First-principles data

According to r2SCAN shifted to the HSE06 gap, K2PuF6 in Immm has a refractive index in the long-wavelength limit of 1.49, an optical permittivity ε_opt of 2.23, a refractive index at 589 nm of 1.50, a long-wavelength Δn of 0.022, an optical anisotropy Δn (589 nm) of 0.022 and an Abbe no. of 64. At the r2SCAN+rVV10 shifted to the HSE06 gap level, CsAcS2 in R-3m shows a refractive index in the long-wavelength limit of 2.07, an optical permittivity ε_opt of 4.27, a refractive index at 589 nm of 2.15, a long-wavelength Δn of 0.064, an optical anisotropy Δn (589 nm) of 0.078 and an Abbe no. of 18. At the r2SCAN+rVV10 shifted to the HSE06 gap level, RbNa2SbBr6 in R3 shows a refractive index in the long-wavelength limit of 1.94, an optical permittivity ε_opt of 3.78, a refractive index at 589 nm of 2.04, a long-wavelength Δn of 0.005, an optical anisotropy Δn (589 nm) of 0.010 and an Abbe no. of 13. According to r2SCAN+rVV10 shifted to the HSE06 gap, RbNaLiAs in R3m has a refractive index in the long-wavelength limit of 2.63, an optical permittivity ε_opt of 6.94, a refractive index at 589 nm of 2.88, a long-wavelength Δn of 0.039, an optical anisotropy Δn (589 nm) of 0.531 and an optical absorption edge at 1 μm⁻¹ (direct transitions only) of 0.54 eV. At the r2SCAN+rVV10 shifted to the HSE06 gap level, CaHAsO4·H2O in Pbcn shows a refractive index in the long-wavelength limit of 1.63, an optical permittivity ε_opt of 2.67, a refractive index at 589 nm of 1.65, a long-wavelength Δn of 0.035, an optical anisotropy Δn (589 nm) of 0.036 and an Abbe no. of 62. Experimentally, it has a refractive index of 1.602 (haidingerite, at 589 nm, single value). According to r2SCAN+U+rVV10 shifted to the HSE06 gap, HgFeCl2 in C2/m has a refractive index in the long-wavelength limit of 2.30, an optical permittivity ε_opt of 5.28, a refractive index at 589 nm of 2.57, a long-wavelength Δn of 0.364, an optical anisotropy Δn (589 nm) of 0.710 and an optical absorption edge at 1 μm⁻¹ (direct transitions only) of 1.93 eV. At the r2SCAN+rVV10 shifted to the HSE06 gap level, AuZrF6 in P-1 shows a refractive index in the long-wavelength limit of 1.64, an optical permittivity ε_opt of 2.68, a refractive index at 589 nm of 1.67, a long-wavelength Δn of 0.113, an optical anisotropy Δn (589 nm) of 0.145 and an Abbe no. of 19. According to r2SCAN+rVV10 shifted to the HSE06 gap, C10H8N2O4 in P21 has a refractive index in the long-wavelength limit of 1.79, an optical permittivity ε_opt of 3.21, a refractive index at 589 nm of 1.85, a long-wavelength Δn of 0.304, an optical anisotropy Δn (589 nm) of 0.358 and an Abbe no. of 18. At the r2SCAN+rVV10 shifted to the HSE06 gap level, RbNpH2Cl8 in P-1 shows a refractive index in the long-wavelength limit of 1.73, an optical permittivity ε_opt of 3.01, a refractive index at 589 nm of 1.79, a long-wavelength Δn of 0.060, an optical anisotropy Δn (589 nm) of 0.072 and an optical absorption edge at 1 μm⁻¹ (direct transitions only) of 3.50 eV. At the r2SCAN shifted to the HSE06 gap level, K3Sr2NpO6 in C2/m shows a refractive index in the long-wavelength limit of 1.77, an optical permittivity ε_opt of 3.14, a refractive index at 589 nm of 1.80, a long-wavelength Δn of 0.048, an optical anisotropy Δn (589 nm) of 0.053 and an Abbe no. of 37. At the r2SCAN+rVV10 shifted to the HSE06 gap level, Rb2KLiBr4 in Imma shows a refractive index in the long-wavelength limit of 1.65, an optical permittivity ε_opt of 2.72, a refractive index at 589 nm of 1.68, a long-wavelength Δn of 0.002, an optical anisotropy Δn (589 nm) of 0.002 and an Abbe no. of 37. At the r2SCAN+U shifted to the HSE06 gap level, Ti2OF5 in P3221 shows a refractive index in the long-wavelength limit of 2.09, an optical permittivity ε_opt of 4.35, a refractive index at 589 nm of 1.89, a long-wavelength Δn of 0.063, an optical anisotropy Δn (589 nm) of 0.239 and an optical absorption edge at 1 μm⁻¹ (direct transitions only) of 1.60 eV. According to r2SCAN+rVV10 shifted to the HSE06 gap, Hg2SiO4 in Fddd has a refractive index in the long-wavelength limit of 1.99, an optical permittivity ε_opt of 3.95, a refractive index at 589 nm of 2.04, a long-wavelength Δn of 0.186, an optical anisotropy Δn (589 nm) of 0.197 and an Abbe no. of 27. Measurements on Hg2SiO4 (phase not stated) find a refractive index of 1.89 (at 589 nm, middle principal value). At the r2SCAN shifted to the HSE06 gap level, RbScF4 in Cmcm shows a refractive index in the long-wavelength limit of 1.43, an optical permittivity ε_opt of 2.04, a refractive index at 589 nm of 1.43, a long-wavelength Δn of 0.035, an optical anisotropy Δn (589 nm) of 0.036 and an Abbe no. of 87. According to r2SCAN shifted to the HSE06 gap, MgSnSe2 in R-3m has a refractive index in the long-wavelength limit of 3.35, an optical permittivity ε_opt of 11.2, a refractive index at 589 nm of 4.16, a long-wavelength Δn of 0.221, an optical anisotropy Δn (589 nm) of 0.141 and an optical absorption edge at 1 μm⁻¹ (direct transitions only) of 1.55 eV. At the r2SCAN+rVV10 shifted to the HSE06 gap level, CsTaH2Cl8 in P-1 shows a refractive index in the long-wavelength limit of 1.84, an optical permittivity ε_opt of 3.38, a refractive index at 589 nm of 1.90, a long-wavelength Δn of 0.069, an optical anisotropy Δn (589 nm) of 0.075 and an Abbe no. of 19. At the r2SCAN shifted to the HSE06 gap level, CsPuF3 in C2/m shows a refractive index in the long-wavelength limit of 2.26, an optical permittivity ε_opt of 5.10, a refractive index at 589 nm of 1.41, a long-wavelength Δn of 1.019, an optical anisotropy Δn (589 nm) of 0.428 and an optical absorption edge at 1 μm⁻¹ (direct transitions only) of 0.87 eV. At the r2SCAN+rVV10 shifted to the HSE06 gap level, CdIn2Te4 in I-42m shows a refractive index in the long-wavelength limit of 2.91, an optical permittivity ε_opt of 8.47, a refractive index at 589 nm of 3.39, a long-wavelength Δn of 0.021, an optical anisotropy Δn (589 nm) of 0.076 and an optical absorption edge at 1 μm⁻¹ (direct transitions only) of 1.44 eV. At the r2SCAN shifted to the HSE06 gap level, Tl2Ta2(HP5O16)(PO4)2 in P21/m shows a refractive index in the long-wavelength limit of 1.74, an optical permittivity ε_opt of 3.02, a refractive index at 589 nm of 1.77, a long-wavelength Δn of 0.021, an optical anisotropy Δn (589 nm) of 0.024 and an Abbe no. of 33. According to r2SCAN+rVV10 shifted to the HSE06 gap, C11H14N2O4 in P-1 has a refractive index in the long-wavelength limit of 1.81, an optical permittivity ε_opt of 3.28, a refractive index at 589 nm of 1.92, a long-wavelength Δn of 0.549, an optical anisotropy Δn (589 nm) of 0.745 and an optical absorption edge at 1 μm⁻¹ (direct transitions only) of 2.80 eV. According to r2SCAN+rVV10 shifted to the HSE06 gap, LiRhI4 in C2/m has a refractive index in the long-wavelength limit of 2.76, an optical permittivity ε_opt of 7.63, a refractive index at 589 nm of 3.76, a long-wavelength Δn of 0.086, an optical anisotropy Δn (589 nm) of 0.309 and an optical absorption edge at 1 μm⁻¹ (direct transitions only) of 1.90 eV. At the r2SCAN+rVV10 shifted to the HSE06 gap level, NdSm3S6 in P21/m shows a refractive index in the long-wavelength limit of 2.52, an optical permittivity ε_opt of 6.37, a refractive index at 589 nm of 2.72, a long-wavelength Δn of 0.029, an optical anisotropy Δn (589 nm) of 0.040 and an optical absorption edge at 1 μm⁻¹ (direct transitions only) of 2.39 eV. At the r2SCAN shifted to the HSE06 gap + SOC level, SnAs2Te4 in R-3m shows a refractive index in the long-wavelength limit of 7.77, an optical permittivity ε_opt of 60.4, a refractive index at 589 nm of 4.24, a long-wavelength Δn of 0.765, an optical anisotropy Δn (589 nm) of 0.503 and an optical absorption edge at 1 μm⁻¹ (direct transitions only) of 0.46 eV. At the r2SCAN+rVV10 shifted to the HSE06 gap level, Cs2KP in P63/mmc shows a refractive index in the long-wavelength limit of 2.61, an optical permittivity ε_opt of 6.80, a refractive index at 589 nm of 2.68, a long-wavelength Δn of 0.036, an optical anisotropy Δn (589 nm) of 0.787 and an optical absorption edge at 1 μm⁻¹ (direct transitions only) of 1.21 eV. At the r2SCAN shifted to the HSE06 gap level, Mg6SnO8 in Fm-3m shows a refractive index in the long-wavelength limit of 1.73, an optical permittivity ε_opt of 2.98, a refractive index at 589 nm of 1.74, an Abbe no. of 56, an optical absorption edge at 1 μm⁻¹ (direct transitions only) of 5.84 eV and a calculated offset of the absorption onset above the band gap of 0.27 eV. According to r2SCAN+rVV10 shifted to the HSE06 gap, Cs3NaHg2Cl8 in P-3m1 has a refractive index in the long-wavelength limit of 1.71, an optical permittivity ε_opt of 2.92, a refractive index at 589 nm of 1.74, a long-wavelength Δn of 0.068, an optical anisotropy Δn (589 nm) of 0.073 and an Abbe no. of 28. According to r2SCAN+rVV10 shifted to the HSE06 gap, CsRbGeBr4 in I4mm has a refractive index in the long-wavelength limit of 2.18, an optical permittivity ε_opt of 4.76, a refractive index at 589 nm of 2.28, a long-wavelength Δn of 0.344, an optical anisotropy Δn (589 nm) of 0.394 and an optical absorption edge at 1 μm⁻¹ (direct transitions only) of 1.64 eV. At the r2SCAN shifted to the HSE06 gap level, AmBrF in P4/nmm shows a refractive index in the long-wavelength limit of 2.06, an optical permittivity ε_opt of 4.25, a refractive index at 589 nm of 2.16, a long-wavelength Δn of 0.069, an optical anisotropy Δn (589 nm) of 0.095 and an optical absorption edge at 1 μm⁻¹ (direct transitions only) of 2.71 eV. According to r2SCAN+U+rVV10 shifted to the HSE06 gap, Fe2TcBr8 in C2/m has a refractive index in the long-wavelength limit of 2.27, an optical permittivity ε_opt of 5.14, a refractive index at 589 nm of 2.55, a long-wavelength Δn of 0.248, an optical anisotropy Δn (589 nm) of 0.907 and an optical absorption edge at 1 μm⁻¹ (direct transitions only) of 1.73 eV. At the r2SCAN shifted to the HSE06 gap level, Rb2InRhO4 in P-3m1 shows a refractive index in the long-wavelength limit of 2.14, an optical permittivity ε_opt of 4.56, a refractive index at 589 nm of 2.23, a long-wavelength Δn of 0.236, an optical anisotropy Δn (589 nm) of 0.304 and an Abbe no. of 14. According to r2SCAN shifted to the HSE06 gap, TlAg2AsS4 in I222 has a refractive index in the long-wavelength limit of 2.57, an optical permittivity ε_opt of 6.59, a refractive index at 589 nm of 2.79, a long-wavelength Δn of 0.135, an optical anisotropy Δn (589 nm) of 0.156 and an optical absorption edge at 1 μm⁻¹ (direct transitions only) of 2.47 eV. According to r2SCAN+rVV10 shifted to the HSE06 gap, Ba3Nb2S9 in P21/c has a refractive index in the long-wavelength limit of 2.66, an optical permittivity ε_opt of 7.05, a refractive index at 589 nm of 3.02, a long-wavelength Δn of 0.161, an optical anisotropy Δn (589 nm) of 0.236 and an optical absorption edge at 1 μm⁻¹ (direct transitions only) of 2.39 eV.